First-principles data

Within PET-OMat-S (machine-learned potential), Ti2IrNiSi2 [P21/m] is found to have a unit cell volume of 167.5 Å³, a number of atoms in the cell of 12 and a volume per atom of 13.96 Å³.

orthorhombic K3Ag4O8 [Cmmm, orthorhombic] was studied in r2SCAN, where its unit cell volume equals 506.1 Å³ and its number of atoms in the cell equals 30.

RbErCdCl6 [P312] was studied in r2SCAN+rVV10, where its volume of the conventional unit cell equals 300.5 Å³ and its number of formula units Z equals 1.

beta′-NbRu was studied in RPBE, where its volume of the unit cell equals 32.63 Å³, its number of formula units Z equals 1 and its volume per atom equals 16.31 Å³.